{"formula": "alpha-carbon monoxide", "sg": "P2_13", "xc": "GAM", "median energy of the optical transitions [eV]": 10.31}
{"formula": "Co1 Fe2 Ge8 Ni1", "sg": "Immm", "case": "+0.8% (010) biaxial strain", "xc": "HSE06", "density of states within about 0.4 eV of the Fermi level [states/eV per atom]": 0.218, "spin polarisation near the Fermi level [%]": 7.27, "largest spin moment on one atom [μB]": 1.498}
{"formula": "La2 Mn1 Ni3 Pb4", "sg": "P-4m2", "xc": "PBEsol", "remark": "not the ground state; doubtful", "spin polarisation near the Fermi level [%]": -4.15}
{"formula": "Ag2 Ge1 Ni1 S4", "sg": "P1", "case": "temperature: 300 K", "xc": "r²SCAN", "lattice thermal conductivity within one 100 nm grain (a) [W/(m K)]": 0.55, "lattice thermal conductivity within one 100 nm grain (b) [W/(m K)]": 0.61, "lattice thermal conductivity within one 100 nm grain (c) [W/(m K)]": 0.57}
{"formula": "BN", "sg": "F-43m", "case": "O on N's site next to a vacancy of B", "xc": "HSE06", "transition level above valence band (+1/0) [eV]": 0.63, "transition level below conduction band (+1/0) [eV]": 5.17, "transition level above valence band (0/-1) [eV]": 2.22, "transition level below conduction band (0/-1) [eV]": 3.57, "transition level above valence band (-1/-2) [eV]": 2.90, "transition level below conduction band (-1/-2) [eV]": 2.90}
{"formula": "Au4 Cu1 Ge1", "sg": "C2/m", "xc": "r²SCAN", "field gradient Vzz (Cu) [×10²¹ V/m²]": -2.27, "field gradient's asymmetry (Cu)": 0.91, "quadrupole coupling size (Cu) [MHz]": 12.1, "highest NQR line (Cu) [MHz]": 6.82, "field gradient Vzz (Ge) [×10²¹ V/m²]": 7.05, "field gradient's asymmetry (Ge)": 0.37}
{"formula": "Na2MgSi5O12 pyroxene", "xc": "r²SCAN", "electron Frohlich coupling": 1.98, "electron polaron binding [meV]": 175, "electron polaron mass [m_e]": 0.65, "mean longitudinal polar phonon [meV]": 86}
{"formula": "RbAgCu2Cl4", "sg": "I222", "xc": "HSE06", "calculated least direct gap [eV]": 4.15, "calculated band gap with spin-orbit coupling [eV]": 3.28}
{"formula": "O1 Sc2", "sg": "I4_1/amd", "xc": "r²SCAN", "formation energy [eV per atom]": -2.1}
{"formula": "TaNbV2Cr2", "sg": "P-4m2", "case": "2 + 2 superlattice", "xc": "r²SCAN", "volume [Å³ per atom]": 14}
{"formula": "Al1 In1 Mg1 Se4", "sg": "I-4", "case": "temperature: 300 K", "xc": "r2SCAN+rVV10", "lattice thermal conductivity (a) [W/(m K)]": 4.8, "lattice thermal conductivity (b) [W/(m K)]": 4.8, "lattice thermal conductivity (c) [W/(m K)]": 7.1}
{"formula": "monoclinic hafnium(IV) oxide", "case": "defect pair of zirconium at the hafnium position and calcium at the hafnium position", "xc": "HSE06", "remark": "the host may rearrange around Ca_Hf–Zr_Hf(0)", "transition level above valence band (0/-2) [eV]": 1.21, "transition level below conduction band (0/-2) [eV]": 4.48}
{"formula": "Ca11InSb9", "sg": "Iba2", "xc": "r2SCAN+rVV10 shifted to the HSE06 gap", "refractive index at 589 nm (along a)": 4.39, "refractive index at 589 nm (along b)": 5.30, "refractive index at 589 nm (along c)": 4.43}
{"formula": "Ca1 La1 Sr14", "sg": "P4/mmm", "xc": "r²SCAN", "density [g/cm³]": 2.66}
{"formula": "Al1 Mg2 Pt3", "sg": "P-3m1", "xc": "r²SCAN", "unscreened plasma energy of free electrons [eV]": 7.72, "least unscreened plasma energy over polarisations [eV]": 7.56, "lowest plasmon [eV]": 18.07, "plasmonic quality −ε1/ε2 at 633 nm": 0.74, "sunlight absorbed by an opaque piece [%]": 27, "daylight through a 10 nm film [%]": 34}
{"formula": "calcium wolframate", "sg": "I4_1/a", "case": "+1% (100) biaxial strain", "xc": "PBEsol", "electron effective mass [electron masses]": 3.31}